{"compound": "YPSe₄", "space_group": "#2", "system": "under 1 GPa", "method": "r²SCAN+D3(BJ)", "lowest optical phonon frequency at Γ (imaginary shown as negative) [cm⁻¹]": 57.22}
{"compound": "Ag2AlIn", "space_group": "R3m", "method": "DFT (PBEsol)", "lowest optical phonon frequency at Γ (imaginary shown as negative) [cm⁻¹]": 82.07, "phonon resistivity ρ_ph perpendicular to c at T = 300 K [micro-ohm cm]": 6.965, "c-axis ρ_e-ph at 300 K [micro-ohm cm]": 9.562, "dimensionless electron–phonon coupling λ_el-ph": 0.421, "electron mean free path (EMFP) at 300 K [nm]": 13.41}
{"compound": "Pb4GeSn3", "space_group": "Cmm2", "method": "DFT-LDA", "lowest optical phonon frequency at Γ (imaginary shown as negative) [cm⁻¹]": 20.66}
{"compound": "Zn₂AgGa", "space_group": "#123", "method": "DFT (PBEsol)", "lowest optical phonon frequency at Γ (imaginary shown as negative) [cm⁻¹]": 49.63}
{"compound": "Sc₂InN₃", "space_group": "#71", "system": "under 5 GPa", "method": "PET-OMat-S (machine-learned potential)", "lowest optical phonon frequency at Γ (imaginary shown as negative) [cm⁻¹]": 146.2, "κ_l,avg (300 K) [W/mK]": 14.56, "isotopically pure lattice thermal conductivity κ_pure at 300 K, averaged over x, y and z [W/mK]": 14.57}
{"compound": "Cd₂Sc₃InO₈", "space_group": "#166", "system": "-3.6% (0001) biaxial strain, out-of-plane dimension fixed", "method": "r2SCAN meta-GGA", "lowest optical phonon frequency at Γ (imaginary shown as negative) [cm⁻¹]": 91.36, "average high-frequency dielectric constant": 4.165, "zero-frequency electronic refractive index (directional average)": 2.041, "refractive index difference n_e − n_o": 0.039}
{"compound": "LuScSe₂", "space_group": "#166", "method": "PET-MAD-S 1.6 (machine-learned potential)", "lowest optical phonon frequency at Γ (imaginary shown as negative) [cm⁻¹]": 94.17}
{"compound": "BaGeTeO₆", "space_group": "#188", "method": "SevenNet-l3i5 (machine-learned potential)", "lowest optical phonon frequency at Γ (imaginary shown as negative) [cm⁻¹]": 52.22}
{"compound": "CsBrF₆ (cesium hexafluorobromate)", "space_group": "#166", "system": "(112̄0) biaxial strain, ε = +0.75%", "method": "DFT-LDA", "lowest optical phonon frequency at Γ (imaginary shown as negative) [cm⁻¹]": 51.90}
{"compound": "B₄N₂AsP", "space_group": "#6", "method": "r2SCAN meta-GGA", "lowest optical phonon frequency at Γ (imaginary shown as negative) [cm⁻¹]": 174.4}
{"compound": "Hf2PtSe3Te3", "space_group": "Cm", "system": "-3% uniaxial strain along [010], other dimensions held", "method": "rVV10", "lowest optical phonon frequency at Γ (imaginary shown as negative) [cm⁻¹]": 42.80}
{"compound": "FeCu₂Zn₄", "space_group": "#139", "method": "PET-OMat-S (machine-learned potential)", "lowest optical phonon frequency at Γ (imaginary shown as negative) [cm⁻¹]": 64.31}
{"compound": "chalcopyrite copper gallium telluride", "system": "uniaxial strain ∥ [110]: -3%", "method": "DFT (PBEsol)", "lowest optical phonon frequency at Γ (imaginary shown as negative) [cm⁻¹]": 54.50}
{"compound": "CdBi₂S₄", "space_group": "#166", "method": "PET-MAD-S 1.6+D3(BJ) (machine-learned potential)", "lowest optical phonon frequency at Γ (imaginary shown as negative) [cm⁻¹]": 33.19}
{"compound": "TiPd₇", "space_group": "#139", "method": "HSE06 hybrid DFT", "lowest optical phonon frequency at Γ (imaginary shown as negative) [cm⁻¹]": 103.4}
{"compound": "SrAg₂S₂", "space_group": "#139", "method": "SevenNet-0 (machine-learned potential)", "lowest optical phonon frequency at Γ (imaginary shown as negative) [cm⁻¹]": 37.14}
{"compound": "In5GaS8", "space_group": "I-4", "system": "at 2 GPa", "method": "DFT (PBEsol)", "lowest optical phonon frequency at Γ (imaginary shown as negative) [cm⁻¹]": -28.07}
{"compound": "MgW₄AlC₂", "space_group": "#187", "method": "MACE-MPA-0 (machine-learned potential)", "lowest optical phonon frequency at Γ (imaginary shown as negative) [cm⁻¹]": 45.38}
{"compound": "NbCu₂", "space_group": "#139", "system": "lattice fixed to that of NbNi₂", "method": "r2SCAN meta-GGA", "lowest optical phonon frequency at Γ (imaginary shown as negative) [cm⁻¹]": 206.2}
{"compound": "VTiCN", "space_group": "#160", "system": "under 7.5 GPa", "method": "HISS", "lowest optical phonon frequency at Γ (imaginary shown as negative) [cm⁻¹]": 212.7}
{"compound": "ScNi₂B₂", "space_group": "#15", "method": "DFT (PBEsol)", "lowest optical phonon frequency at Γ (imaginary shown as negative) [cm⁻¹]": 109.3, "dimensionless electron–phonon coupling λ_el-ph": 0.852, "electron mean free path (EMFP) at 300 K [nm]": 1.839}
{"compound": "Ca₄Zn₂SbAsBi₂", "space_group": "#8", "method": "DFT (PBEsol)", "lowest optical phonon frequency at Γ (imaginary shown as negative) [cm⁻¹]": 44.81}
{"compound": "H2HgNCl", "space_group": "Pmma", "system": "+1% uniaxial strain along [010]", "method": "MACE-MPA-0+D3(BJ) (machine-learned potential)", "lowest optical phonon frequency at Γ (imaginary shown as negative) [cm⁻¹]": 38.00}
{"compound": "Ba₂LaFeO₆", "space_group": "#225", "system": "lattice fixed to that of Ba₂ScFeO₆", "method": "DFT (PBEsol)", "lowest optical phonon frequency at Γ (imaginary shown as negative) [cm⁻¹]": -86.02}
{"compound": "ZrCdIn₂", "space_group": "#123", "method": "MACE-MPA-0 (machine-learned potential)", "lowest optical phonon frequency at Γ (imaginary shown as negative) [cm⁻¹]": 97.31}
{"compound": "MgZn₃Se₃Te", "space_group": "#25", "method": "DFT (PBEsol)", "lowest optical phonon frequency at Γ (imaginary shown as negative) [cm⁻¹]": 46.94}
{"compound": "Cs₂CaI₄", "space_group": "#139", "system": "(001) biaxial strain, ε = +1.6%", "method": "r2SCAN meta-GGA", "lowest optical phonon frequency at Γ (imaginary shown as negative) [cm⁻¹]": 15.59, "average high-frequency dielectric constant": 2.888, "zero-frequency electronic refractive index (directional average)": 1.700, "refractive index difference n_e − n_o": -0.006}
{"compound": "CaMg₅P₄", "space_group": "#164", "method": "SevenNet-l3i5+D3(BJ) (machine-learned potential)", "lowest optical phonon frequency at Γ (imaginary shown as negative) [cm⁻¹]": 84.97}
{"compound": "Hf₃Ru₂Ni", "space_group": "#123", "method": "HSE06 hybrid DFT", "lowest optical phonon frequency at Γ (imaginary shown as negative) [cm⁻¹]": 72.81}
{"compound": "CuGaC4N4", "space_group": "P-43m", "system": "+1.5% uniaxial strain along [111]", "method": "DFT (PBEsol)", "lowest optical phonon frequency at Γ (imaginary shown as negative) [cm⁻¹]": 70.45, "average high-frequency dielectric constant": 2.902, "zero-frequency electronic refractive index (directional average)": 1.703, "refractive index difference n_e − n_o": 0.015}
{"compound": "HfPdGe", "space_group": "#216", "system": "lattice fixed to that of TiPdGe", "method": "PET-OMat-S (machine-learned potential)", "lowest optical phonon frequency at Γ (imaginary shown as negative) [cm⁻¹]": 189.2}
{"compound": "Pb₃CdS₂Se₂", "space_group": "#160", "system": "under +1.2% shear between [112̄0] and [11̄00]", "method": "r2SCAN meta-GGA", "lowest optical phonon frequency at Γ (imaginary shown as negative) [cm⁻¹]": 35.58}